Calculated properties

At the HSE level, AgCu2PSe4 in I-42m shows a computed VBM–CBM gap of 1.45 eV.
At the r2SCAN+rVV10 level, SrN$_{2}$O$_{6}$(100) deposited on CaTiO$_{3}$(010) shows an ideal work of separation of 0.708 J/m2, a minimum distance across the interface d$_{min}$ of 2.17 angstrom and an interfacial dipole of 0.830 eV.
At the r2SCAN+U level, triclinic Ni$_{2}$Mn$_{3}$W(PO$_{4}$)$_{6}$ in P1 shows a m$_{e}$* (DOS) of 2.4 m₀, a CB effective density of states at 300 K of 9.3e+19 cm⁻³, an energy separation to the next conduction band of the same spin of 0.36 eV, an energy of the opposite-spin conduction band minimum above the CBM of 0.83 eV, an effective mass of holes of 19 m₀ and a m$_{dh}$* of 8.9 m₀.
According to HSE, monoclinic Rb$_{3}$Pu(PO$_{4}$)$_{2}$ in C2/m has a computed lowest direct bandgap of 3.86 eV.